Calculated properties

formula; space group; system; method; remark; result
In3AlSb4; I-42m; Sb vacancy, in the growth that favours it most; r²SCAN+rVV10 with HSE06 band edges; further charges may be stable; "defect formation energy at the valence band maximum (q = +3) 2.43 eV; defect formation energy at the valence band maximum (q = +2) 2.40 eV; defect formation energy at the valence band maximum (q = +1) 1.93 eV; defect formation energy at the valence band maximum (q = 0) 2.39 eV; defect formation energy at the valence band maximum (q = -1) 2.82 eV; defect formation energy at the valence band maximum (q = -2) 3.70 eV"
Au3ScO6; P-1; Cl-for-O substitution (Cl_O), 2i site at (0.24, 0.69, 0.15), in equilibrium with the host's decomposition products; r²SCAN with HSE06 band edges; -; "defect formation energy at the valence band maximum (q = +1) 1.30 eV; defect formation energy at the valence band maximum (q = 0) 3.02 eV; defect formation energy at the valence band maximum (q = -1) 5.27 eV"
MgTa2O6; Pbcn; N-for-O substitution (N_O), Wyckoff 8d, x = 0.24, y = 0.37, z = 0.42, optimal growth conditions for forming this defect; r²SCAN with HSE06 band edges; -; "defect formation energy at the valence band maximum (q = +3) -2.04 eV; defect formation energy at the valence band maximum (q = +2) -1.03 eV; defect formation energy at the valence band maximum (q = 0) 2.24 eV; defect formation energy at the valence band maximum (q = -1) 4.52 eV"
MgAs2; I4_122; Sn-for-As substitution (Sn_As), under the most favorable growth conditions for the defect; r²SCAN with HSE06 band edges; -; "defect formation energy at the valence band maximum (q = +3) 0.87 eV; defect formation energy at the valence band maximum (q = +2) 1.56 eV; defect formation energy at the valence band maximum (q = +1) 1.21 eV; defect formation energy at the valence band maximum (q = 0) 1.64 eV; defect formation energy at the valence band maximum (q = -1) 2.39 eV"
LaVO4; P2_1/c; H interstitial (H_i), under the most favorable growth conditions for the defect; r²SCAN with HSE06 band edges; -; "defect formation energy at the valence band maximum (q = +1) -2.33 eV; defect formation energy at the valence band maximum (q = 0) 1.48 eV; defect formation energy at the valence band maximum (q = -1) 6.23 eV"
C9H10N4S2; P-1; Si-for-N substitution (Si_N), 2i site at (0.28, 0.49, 0.97), in equilibrium with the host's decomposition products; r²SCAN+rVV10 with HSE06 band edges; -; "defect formation energy at the valence band maximum (q = +1) 4.58 eV; defect formation energy at the valence band maximum (q = 0) 5.75 eV; defect formation energy at the valence band maximum (q = -1) 8.16 eV"
Ba2Si5N8; Pmn2_1; O-for-N substitution (O_N), 2a site (0, 0.8, 0.84), most favorable growth conditions for the defect; r²SCAN with HSE06 band edges; -; "defect formation energy at the valence band maximum (q = +1) -1.76 eV; defect formation energy at the valence band maximum (q = 0) 2.18 eV"
CuGeAsS; R3m; Eu-for-Cu substitution (Eu_Cu), under the most favorable growth conditions for the defect; r²SCAN with HSE06 band edges; further charges may be stable; defect formation energy at the valence band maximum (q = +1) 2.23 eV
MgHf2O5; Cmcm; Hf self-interstitial (Hf_i), under the most favorable growth conditions for the defect; r²SCAN with HSE06 band edges; further charges may be stable; "defect formation energy at the valence band maximum (q = +2) -6.01 eV; defect formation energy at the valence band maximum (q = +1) -1.13 eV"
magnesite (MgCO3); -; Mg self-interstitial (Mg_i), under the most favorable growth conditions for the defect; r²SCAN with HSE06 band edges; further charges may be stable; "defect formation energy at the valence band maximum (q = +2) -1.49 eV; defect formation energy at the valence band maximum (q = +1) 1.76 eV; defect formation energy at the valence band maximum (q = 0) 6.56 eV"
CdGaON; Pca2_1; F-for-O substitution (F_O), reservoirs: phases into which the host would decompose; r²SCAN with HSE06 band edges; -; "defect formation energy at the valence band maximum (q = +1) -1.27 eV; defect formation energy at the valence band maximum (q = 0) 0.36 eV"
Tl2(IO3)3; P-1; S on O's site, site 2i at 0.41 0.2 0.41, in equilibrium with the phases into which the crystal would decompose; r²SCAN with HSE06 band edges; further charges may be stable; defect formation energy at the valence band maximum (q = 0) 7.57 eV
RbZn2(BO3)Cl2; R32; missing Zn atom (V_Zn), under the most favorable growth conditions for the defect; r²SCAN with HSE06 band edges; -; "defect formation energy at the valence band maximum (q = +2) 3.53 eV; defect formation energy at the valence band maximum (q = 0) 4.06 eV; defect formation energy at the valence band maximum (q = -1) 5.55 eV; defect formation energy at the valence band maximum (q = -2) 8.31 eV"
MgGeAs2; I-42d; missing Ge atom (V_Ge), under the most favorable growth conditions for the defect; r²SCAN with HSE06 band edges; further charges may be stable; "defect formation energy at the valence band maximum (q = +2) 1.50 eV; defect formation energy at the valence band maximum (q = +1) 1.70 eV; defect formation energy at the valence band maximum (q = 0) 1.92 eV; defect formation energy at the valence band maximum (q = -1) 3.35 eV; defect formation energy at the valence band maximum (q = -2) 4.51 eV; defect formation energy at the valence band maximum (q = -3) 6.28 eV"
Cu3PS4; Pmn21; Er on Cu's site, site 2a at 0 0.15 0, in the growth that favours it most; r²SCAN with HSE06 band edges; -; "defect formation energy at the valence band maximum (q = +2) 1.22 eV; defect formation energy at the valence band maximum (q = +1) 2.41 eV; defect formation energy at the valence band maximum (q = 0) 3.73 eV; defect formation energy at the valence band maximum (q = -1) 5.88 eV; defect formation energy at the valence band maximum (q = -2) 7.25 eV"
SnGeS3; P2_1/c; N-for-S substitution (N_S), at (0.05, 0.68, 0.92), Wyckoff 4e, for the growth condition that minimizes the defect's E_f; r²SCAN+rVV10 with HSE06 band edges; further charges may be stable; "defect formation energy at the valence band maximum (q = +1) 3.29 eV; defect formation energy at the valence band maximum (q = 0) 2.61 eV; defect formation energy at the valence band maximum (q = -1) 2.80 eV"
YAM (Y4Al2O9); -; H interstitial (H_i), under the most favorable growth conditions for the defect; r²SCAN with HSE06 band edges; -; "defect formation energy at the valence band maximum (q = +1) -2.36 eV; defect formation energy at the valence band maximum (q = -1) 5.45 eV"
Ag2InGaS4; I-4; Sn-for-In substitution (Sn_In), under the most favorable growth conditions for the defect; r²SCAN with HSE06 band edges; further charges may be stable; "defect formation energy at the valence band maximum (q = +1) -0.63 eV; defect formation energy at the valence band maximum (q = -1) 2.72 eV"
BaInGaF6; P3m1; missing F atom (V_F), 3d (0.51, 0.49, 0.9), growth limit minimizing the defect's ΔHf; r²SCAN with HSE06 band edges; -; "defect formation energy at the valence band maximum (q = +1) -0.79 eV; defect formation energy at the valence band maximum (q = 0) 1.48 eV; defect formation energy at the valence band maximum (q = -1) 4.02 eV"
Cu2CdSnSe2S2; Fmm2; Sn vacancy, in the growth that favours it most; r²SCAN with HSE06 band edges; -; "defect formation energy at the valence band maximum (q = +2) 2.40 eV; defect formation energy at the valence band maximum (q = +1) 2.69 eV; defect formation energy at the valence band maximum (q = 0) 3.34 eV; defect formation energy at the valence band maximum (q = -1) 4.27 eV; defect formation energy at the valence band maximum (q = -2) 4.86 eV; defect formation energy at the valence band maximum (q = -4) 7.16 eV"